- Sc3MnGa3 in C2/m: r2SCAN meta-GGA stiffness coefficient c46 1.8 GPa